Computed values

Formula  Space group  Theory  Result
HgSnSeTe  P6_3mc  rev-vdW-DF2  cell volume (Z = 2) 269.4 Å³
antifluorite rubidium oxide  -  r2SCAN  unit cell volume 307.1 Å³; number of atoms in the cell 12; volume per atom 25.59 Å³
MgCdHgS3  Imm2  PBEsol  unit-cell volume 289.8 Å³; number of formula units Z 2
SrCaSn2O6  Fm-3m  PET-OMAD-S (machine-learned potential)  unit cell volume (40 atoms) 527.3 Å³
AlAs7  P213  r2SCAN+rVV10  unit cell volume 807.4 Å³; number of atoms in the cell 32; volume per atom 25.23 Å³
Sc2HfSe4  Cmmm  PBEsol  volume of the unit cell (Z = 2) 301.4 Å³
HgCo2O3  Cm  PBE  cell volume (Z = 4) 343.6 Å³
Hf2Fe7  C2/m  r2SCAN+rVV10  unit cell volume 243.2 Å³; number of formula units Z 2
KPtGa6  P4/mmm  r2SCAN  unit cell volume 158.2 Å³; number of formula units Z 1; volume per atom 19.78 Å³
Cs3HoTm2Se6  C2/m  r2SCAN+rVV10  cell volume 746.4 Å³; number of atoms in the cell 24; volume per atom 31.10 Å³
CeRu2Si2  I4/mmm  revPBE+D3  cell volume V 163.0 Å³; number of atoms in the cell 10
MoPdGa  P-6m2  SG4  unit-cell volume 44.07 Å³; number of atoms in the cell 3
Pt2CuGa  I4/mmm  PET-OMAD-S (machine-learned potential)  unit-cell volume (Z = 2) 109.9 Å³
Na2PmYF8  I-4m2  r2SCAN  unit cell volume (Z = 2) 324.7 Å³
InGaAsSb  P4mm  r2SCAN  unit cell volume 104.0 Å³; number of formula units Z 1
Bi3ScSe6  P2_1/m  r2SCAN+rVV10  unit cell volume (Z = 2) 547.2 Å³
tellurium dioxide (TeO2)  P2_1/c  r2SCAN+rVV10  volume of the unit cell 183.6 Å³; number of formula units Z 4
BaPtS  P63/mmc  r2SCAN  unit-cell volume (Z = 2) 142.4 Å³; volume per atom 23.73 Å³
Na2MgSiS4  I-42m  r2SCAN  unit-cell volume (Z = 2) 323.2 Å³
Ba5As2OSe  P4/mmm  PBEsol  unit cell volume (9 atoms) 305.3 Å³
ScIn2AlN4  Cmmm  PET-OMat-S (machine-learned potential)  unit-cell volume 375.3 Å³; number of atoms in the cell 32
Al2CrO4  Imma  r2SCAN+U+rVV10  conventional cell volume 271.0 Å³; number of formula units Z 4
In3BSbAs3  Amm2  PET-OMat-S (machine-learned potential)  unit cell volume (16 atoms) 426.1 Å³
LaCu2Al3  P6/mmm  HSE06  unit cell volume (6 atoms) 106.9 Å³; volume per atom 17.81 Å³
HfZr2NbN4  R-3m  PBEsol  volume of the unit cell (hexagonal axes, Z = 3) 272.4 Å³
BaSrAgRuO5  Pmmm  r2SCAN  cell volume V 132.8 Å³; number of formula units Z 1
Y2Ga3Al3  Pmmm  MS-PBEl  volume of the conventional unit cell 153.7 Å³; number of atoms in the cell 8
CaAg3  R-3m  r2SCAN  cell volume (hexagonal axes) 766.4 Å³; number of atoms in the cell 36
V3CrRh6  P2_1/m  r2SCAN  cell volume (Z = 2) 269.8 Å³
lead sulfide (PbS)  P4_2/mmc  PET-MAD-S 1.6 (machine-learned potential)  volume of the conventional unit cell 130.4 Å³; number of formula units Z 2; volume per atom 32.60 Å³
HfTaVC2  R3m  SevenNet-0 (machine-learned potential)  unit cell volume (hexagonal axes, 15 atoms) 192.0 Å³
SrCd2SbP  P2_1/m  r2SCAN+rVV10  volume of the conventional unit cell 267.9 Å³; number of formula units Z 2; volume per atom 26.79 Å³